At the the bands' velocities (r²SCAN, with PBEsol's spin-orbit correction) level, Al₃Zr₁₂Hf in No. 123 shows a ħω_p (r²SCAN) of 2.75 eV.